Computed values

r2SCAN gives WCrNi14 [No. 123] an average volume per atom of 10.9 A^3/atom.